compound & space group & case & theory & result & lab value \\
\hline
LiNbO3-type MgTiO3 & R3c & +2.25% uniaxial strain along [1-100] & DD-RSH-CAM & calculated smallest direct gap 6.809 eV & unstrained MgTiO3 (geikielite, R-3): band gap 3.7 eV \\
ZrMnO4 & P21/c, monoclinic & at p = 3 GPa & r2SCAN & longest distance from O to its first shell of neighbours 2.121 Å; change in volume -1.371 % & - \\
C2H2N8O3Pb & C2/c, monoclinic & - & r²SCAN+rVV10 & electron density of states mass 4.0 m_e; effective density of conduction states at 300 K 2e+20 per cm³; distance to the next conduction band 0.14 eV; hole mass 4.6 m_e; hole density of states mass 9.2 m_e; effective density of valence states at 300 K 7e+20 per cm³ & - \\
GeO2 & I41/amd & - & r2SCAN & energy of formation -1.74 eV/atom & GeO2 (hexagonal, P3121): formation enthalpy -558.35 kJ/mol (298 K) \\